First-principles data

GGA-PBEsol gives rock-salt TaC [Fm-3m] (at 2.5 GPa) (remark: without LO-TO splitting) a highest phonon wavenumber at q = 0 (without LO–TO splitting) of 573 cm-1.